Simulation summary

Mn3Li4O7 in P-1, triclinic | r2SCAN+U | volume 8.9 Å³ per atom